PbBi2MgO8 (P-421m)
functional: r²SCAN
cell volume (Z = 2): 313.7 Å³